Simulation summary

HSE predicts that RbK2AuO2 (Pnnm) has a theoretical band gap of 3.19 eV. HSE gives B20 chromium monogermanide (P213, no. 198) (spins parallel) a theoretical band gap of 0.00 eV.